DFT-r2SCAN run on VNi₂Si₃ (P-4m2, No. 115) finished: E_form = -0.35 eV/atom
DFT-r2SCAN run on ScHf₂AgN (P4/mmm, No. 123) finished: minimum Hf–N interatomic distance = 2.20 Å, minimum Sc–N interatomic distance = 2.20 Å, minimum Hf–Ag interatomic distance = 3.11 Å
DFT-HSE06 run on Hg₂BiSbAs₂ (Pm, No. 6), 1:1 superlattice finished: DOS within ~0.4 eV of EF = 0.252 states/eV per atom
r2SCAN+rVV10 run on Ba5Bi2 (C2/c) finished: K0 = 19 GPa